Task: estimate the r²SCAN+rVV10 result for cubic aluminum phosphide (110)/orthorhombic magnesium silicon nitride (010).
Answer: work of interfacial separation 1.40 J/m^2, shortest interfacial contact distance 1.81 Å and interface dipole Δ 0.784 eV

Q: What does r²SCAN+rVV10 give for cubic indium antimonide (100)/cubic lead telluride (100)?
A: The work of interfacial separation is 0.680 J/m^2, the shortest interfacial contact distance is 3.15 Å and the interface dipole Δ is 0.115 eV.

Q: What does r²SCAN+rVV10 give for cubic silver(111)/hexagonal yttrium disilicide (10-11)?
A: The work of interfacial separation is 1.66 J/m^2, the shortest interfacial contact distance is 2.46 Å and the contact potential difference is 0.49 eV.

Task: estimate the r²SCAN+rVV10 result for cubic magnesium oxide (100)/orthorhombic potassium cuprate(III) (010).
Answer: work of interfacial separation 0.188 J/m^2, shortest interfacial contact distance 2.74 Å and interface dipole Δ 0.866 eV

Q: What does r²SCAN+rVV10 give for hexagonal tantalum diboride (10-11)/cubic titanium nitride (100)?
A: The work of interfacial separation is 1.83 J/m^2, the shortest interfacial contact distance is 2.32 Å and the contact potential difference is 1.66 eV.

Task: estimate the r²SCAN+rVV10 result for tetragonal bismuth oxychloride (001)/tetragonal NdSF(001).
Answer: work of interfacial separation 0.798 J/m^2, shortest interfacial contact distance 2.95 Å and interface dipole Δ -0.342 eV

Q: What does r²SCAN+rVV10 give for cubic chromium(110)/hexagonal cadmium sulfide (10-10), lattice match 3 (remark: this method failed a lab check: work of separation)?
A: The work of interfacial separation is 1.91 J/m^2.

Q: What does r²SCAN+rVV10 give for 6H silicon carbide (0001)B/trigonal platinum disulfide (0001)?
A: The work of interfacial separation is 0.76 J/m^2, the shortest interfacial contact distance is 2.21 Å and the interface dipole Δ is -0.09 eV.

Q: What does r²SCAN+rVV10 give for cubic silver(111)/hexagonal lithium peroxide (11-20), lattice match 3 (remark: this method failed a lab check: work of separation)?
A: The work of interfacial separation is 0.716 J/m^2.

Task: estimate the r²SCAN+rVV10 result for Pnnm CaCl2(100) on I4/mmm Ca4As2O(001).
Answer: work of interfacial separation 0.32 J/m^2, shortest interfacial contact distance 2.69 Å and interface dipole Δ 1.12 eV

Task: estimate the r²SCAN+rVV10 result for monoclinic hafnium tritelluride (10-1)/silicon carbide (110) [F-43m], lattice match 2 (remark: this method failed a lab check: work of separation).
Answer: work of interfacial separation 0.975 J/m^2

Q: What does r²SCAN+rVV10 give for cubic calcium fluoride (110)/orthorhombic neodymium gallate (100)?
A: The work of interfacial separation is 1.23 J/m^2, the shortest interfacial contact distance is 2.29 Å and the interface dipole Δ is -1.26 eV.

Q: What does r²SCAN+rVV10 give for trigonal magnesium chloride (0001)/hexagonal lithium peroxide (0001)?
A: The work of interfacial separation is 0.266 J/m^2, the shortest interfacial contact distance is 2.45 Å and the interface dipole Δ is -0.0835 eV.

Q: What does r²SCAN+rVV10 give for cubic calcium fluoride (110)/tetragonal magnesium fluoride (110), lattice match 2?
A: The work of interfacial separation is 0.797 J/m^2, the shortest interfacial contact distance is 1.92 Å and the interface dipole Δ is -2.14 eV.

Q: What does r²SCAN+rVV10 give for tetragonal Hf2Ge(101)/orthorhombic silver copper sulfide (100) (remark: this method failed a lab check: work of separation)?
A: The work of interfacial separation is 2.46 J/m^2.

Task: estimate the r²SCAN+rVV10 result for cubic copper(I) chloride (110)/tetragonal zinc silicon arsenide (110).
Answer: work of separation (WoS) 0.95 J/m^2, shortest interfacial contact distance 2.23 Å and interface dipole Δ -0.17 eV

Q: What does r²SCAN+rVV10 give for Cu3Au(111) on top of corundum-type alumina(0001) (remark: this method failed a lab check: a work of adhesion's change between two substrates)?
A: The work of separation (WoS) is 1.25 J/m^2, the interfacial work of adhesion (bounded above by 2γ of the metal) is 1.25 J/m^2 and the contact angle θ is 104 deg.

Q: What does r²SCAN+rVV10 give for rhombohedral indium monoselenide (0001)/orthorhombic Na2PtO2(001)?
A: The work of interfacial separation is 0.336 J/m^2, the shortest interfacial contact distance is 2.94 Å and the interface dipole Δ is 1.33 eV.

Task: estimate the r²SCAN+rVV10 result for cubic ZrCoBi(110)/cubic cadmium sulfide (110).
Answer: work of interfacial separation 1.71 J/m^2, shortest interfacial contact distance 2.24 Å and interface dipole Δ -0.39 eV

Task: estimate the r²SCAN+rVV10 result for Zn(0001) on Al-ended Ti3AlC2(0001) (312 MAX structure).
Answer: work of separation (WoS) 1.85 J/m^2, contact angle θ 0 deg and film–substrate separation 2.29 Å

Q: What does r²SCAN+rVV10 give for tetragonal Sr4As2O(110)/cubic ScPtSb(110)?
A: The work of interfacial separation is 1.08 J/m^2, the shortest interfacial contact distance is 2.71 Å and the interface dipole Δ is -2.53 eV.

Q: What does r²SCAN+rVV10 give for cubic calcium fluoride (111)/orthorhombic strontium yttrium oxide (100), lattice match 2?
A: The work of interfacial separation is 0.707 J/m^2, the shortest interfacial contact distance is 2.26 Å and the interface dipole Δ is 0.226 eV.

Task: estimate the r²SCAN+rVV10 result for cubic lutetium stannate (110)/cubic VFeSb(110).
Answer: work of interfacial separation 1.69 J/m^2, shortest interfacial contact distance 1.78 Å and interface dipole Δ 0.65 eV

Q: What does r²SCAN+rVV10 give for cubic aluminum(111)/cubic Co2MnSn(111)?
A: The work of interfacial separation is 4.51 J/m^2, the shortest interfacial contact distance is 2.27 Å and the contact potential difference is -0.0151 eV.

Task: estimate the r²SCAN+rVV10 result for I-42m Cu2ZnGeS4(001) on P4/nmm SnO(001).
Answer: work of interfacial separation 0.629 J/m^2, shortest interfacial contact distance 2.67 Å and interface dipole Δ 0.727 eV

Q: What does r²SCAN+rVV10 give for cubic holmium monotelluride (100)/hexagonal tungsten carbide (10-10)?
A: The work of interfacial separation is 2.67 J/m^2, the shortest interfacial contact distance is 2.30 Å and the contact potential difference is -2.15 eV.

Q: What does r²SCAN+rVV10 give for Fm-3m TiC(100) on I41/amd YSi2(001)?
A: The work of interfacial separation is 2.25 J/m^2, the shortest interfacial contact distance is 1.81 Å and the contact potential difference is 0.123 eV.

Q: What does r²SCAN+rVV10 give for Fm-3m Rh2P(110) on Im-3m W(110)?
A: The work of interfacial separation is 4.53 J/m^2, the shortest interfacial contact distance is 2.59 Å and the contact potential difference is -0.107 eV.

Q: What does r²SCAN+rVV10 give for P6/mmm MgB2(10-10) on Pbcn W2C(101)?
A: The work of interfacial separation is 5.37 J/m^2, the shortest interfacial contact distance is 1.56 Å and the contact potential difference is 0.10 eV.

Q: What does r²SCAN+rVV10 give for orthorhombic Nb3B4(001)/orthorhombic Ru5Si3(010), lattice match 2?
A: The work of interfacial separation is 4.90 J/m^2, the shortest interfacial contact distance is 2.27 Å and the contact potential difference is -0.704 eV.

Task: estimate the r²SCAN+rVV10 result for nickel(111) on top of Al2SiO5(101) (remark: this method failed a lab check: a work of adhesion's change between two substrates).
Answer: work of separation (WoS) 0.920 J/m^2, interfacial work of adhesion (bounded above by 2γ of the metal) 0.921 J/m^2 and contact angle θ 129 deg

Q: What does r²SCAN+rVV10 give for R-3m Y2C(10-14) on Pbca ZnAs(100) (remark: this method failed a lab check: work of separation)?
A: The work of interfacial separation is 2.30 J/m^2.